First-principles data

Q: What does r²SCAN give for FePt2Ni (space group P4/mmm)?
A: The magnetic moment is 5.14 μB per formula unit.